At the DFT (r2SCAN) level, a randomly mixed alloy of Co21GaTiB6 [Fm-3m] shows a mean abs. μ_spin in Co spheres of 1.38 Bohr magnetons, a mean abs. μ_spin in Ti spheres of 0.39 Bohr magnetons and a mean abs. μ_spin in B spheres of 0.09 Bohr magnetons. According to DFT (r2SCAN), a random alloy of In0.875Mo0.125N [P63mc] has a mean abs. μ_spin in Mo spheres of 1.05 Bohr magnetons. According to DFT (r2SCAN), a randomly mixed alloy of Cu2Hg0.75Mn0.25SnS4 [I-42m] has a mean abs. μ_spin in Mn spheres of 4.18 Bohr magnetons. According to r2SCAN+rVV10, a random alloy of Mo0.625Cr0.375Te2 [P63/mmc] has a mean abs. μ_spin in Mo spheres of 0.22 Bohr magnetons and a mean abs. μ_spin in Cr spheres of 2.61 Bohr magnetons. At the r2SCAN+rVV10 level, a randomly mixed alloy of V0.033B0.967N [P6_3/mmc] (remark: The cell didn't keep the structure that is given, since its atoms moved up to 1.1 Å from their sites, so its values are those of a distorted form) shows a mean abs. μ_spin in V spheres of 1.29 Bohr magnetons.